First-principles data

1. La₈Bi₃I₈ (#164): r2SCAN volume 42 Å³/atom
2. TaNbCo (#69): r2SCAN bulk modulus 223 GPa